compound	symmetry	functional	calculated minimum direct band gap [eV]
Rb4Ta3NbO12	Im-3m	r²SCAN+D3(BJ)	2.369